Calculated properties

Q: What does r2SCAN meta-GGA give for Ba2MoN3 (Cmce)?
A: The bulk modulus is 71 GPa.

Q: What does HSE06 + spin-orbit coupling give for holes in Ag$_{2}$SnF$_{6}$ (P4$_{2}$/mnm, no. 136) (remark: The holes are so heavy that they may hop rather than move in bands, which the calculation assumes)?
A: The Seebeck coefficient (1e+18 cm⁻³ doping, 900 K) is 862 μV K⁻¹, the Seebeck coefficient (1e+19 cm⁻³ doping, 900 K) is 663 μV K⁻¹, the Seebeck coefficient (1e+20 cm⁻³ doping, 900 K) is 464 μV K⁻¹ and the Seebeck coefficient (1e+21 cm⁻³ doping, 900 K) is 265 μV K⁻¹.

Task: estimate the HSE06 hybrid DFT result for MgHfZrIn (P2/m).
Answer: calculated E$_{g}$ 0.0 eV

Task: estimate the r2SCAN meta-GGA result for fergusonite HoNbO$_{4}$.
Answer: self-trapped electron level depth 1.61 eV and electron self-trapping energy 0.65 eV

Task: estimate the r2SCAN meta-GGA result for Mn$_{2}$Ni$_{5}$Sn (Pbam, no. 55).
Answer: cell volume per atom 12 Å³/atom

Q: What does r2SCAN shifted to the HSE06 gap give for RaGd$_{2}$PdO$_{5}$ (P4/mbm, no. 127)?
A: The threshold energy for direct absorption of 1 per micrometer is 4.02 eV, the calculated optical absorption onset relative to E$_{g}$ is 0.16 eV, the threshold energy for direct absorption of 10 per micrometer is 4.30 eV, the optical absorption coefficient for vertical transitions at a wavelength of 589 nm is 0.00 per μm and the ideal solar cell efficiency for a 0.5 μm thick absorber with direct absorption only is 0.0 %.

Q: What does DFT (PBEsol) give for BaSrF2 (R-3m) (+1.5% biaxial strain in the (0001) plane)?
A: The frequency of the lowest Γ-point optical mode (negative values denote imaginary frequencies) is 71.90 1/cm.

Task: estimate the r2SCAN meta-GGA result for Mg$_{6}$Ga$_{5}$Al (Immm, no. 71).
Answer: elastic constant C$_{44}$ 24.7 GPa, elastic constant C$_{55}$ 32.6 GPa and elastic constant C$_{66}$ 27.5 GPa